Simulation summary

1. trigonal barium zinc niobate (P-3m1, trigonal), H in an interstitial position (H_{i}): r²SCAN with HSE06 band edges charge-state transition level (0/+) referenced to the VBM 3.89 eV, charge-state transition level (0/+) under the CBM 0.46 eV
2. film of Ni3B on Ga2AsP(001): r²SCAN with HSE06 band edges (remark: this method failed its lab check) n-type barrier height 1.05 eV, p-type barrier height 0.75 eV
3. hexagonal BaRh2Sn (P6_3/mmc, hexagonal): DFT-r2SCAN barium 5d density of states at the Fermi energy per eV per barium atom 0.17, rhodium 4d density of states at the Fermi energy per eV per rhodium atom 0.84, tin 5s density of states at the Fermi energy per eV per tin atom 0.030, tin 5p density of states at the Fermi energy per eV per tin atom 0.51
4. monoclinic MoO(AsF6)F3 (P2_1/c, monoclinic): r²SCAN+rVV10 abs(CQ) for As 117 MHz, highest-frequency As NQR line 58.4 MHz, electric field gradient (EFG) Vzz at oxygen nuclei 4.02 ×10²¹ V/m², EFG asymmetry parameter η at the O site 0.81, abs(CQ) for O 2.49 MHz, highest-frequency O NQR line 0.678 MHz